First-principles data

Within r²SCAN+rVV10 with independent particles and HSE06's gap, where absorption reaches 1 per μm, delta-CsPbI3 (Pnma) (on the r2SCAN+rVV10 structure) (remark: by direct transitions alone, 0.09 eV above the indirect gap) is found to have a calculated optical band gap energy of 3.29 eV.